Simulation summary

| crystal | space group | method | conventional cell volume [Å³] | number of atoms in the cell |
|---|---|---|---|---|
| tungsten triselenide (WSe3) | P4/mbm, no. 127 | LDA | 515.9 | 16 |
| nickel hafnium oxide (NiHf2O6) | P212121, no. 19 | r2SCAN+U | 381.6 | 36 |